Crystal & Space group & System & Theory & Remark & Result \\
\hline
ZrSnTe & P4/nmm & n-type carriers & r2SCAN + spin-orbit coupling & The undoped crystal's own electrons and holes change the coefficient by 10 μV/K or more up to 10²¹ per cm³ at 300 K, up to 10²¹ at 600 K and up to 10²¹ at 900 K, and the second set's often at heavier doping and lower temperature too. Those values, of which some even have their sign reversed, hang on the overlap, and on giving electrons and holes the same relaxation time. r2SCAN can close a real gap. HSE06 gives these bands no gap & Seebeck coefficient at 600 K (doping 1e+18 per cm³) 17 μV/K; Seebeck coefficient at 600 K (doping 1e+19 per cm³) 16 μV/K \\
cubic Pb$_{2}$ScTaO$_{6}$ & - & positive charge carriers (holes) & r2SCAN + spin-orbit coupling & - & Seebeck coefficient at 600 K (doping 1e+18 per cm³) 721 μV/K; Seebeck coefficient at 600 K (doping 1e+19 per cm³) 524 μV/K; Seebeck coefficient at 600 K (doping 1e+20 per cm³) 336 μV/K; Seebeck coefficient at 600 K (doping 1e+21 per cm³) 189 μV/K \\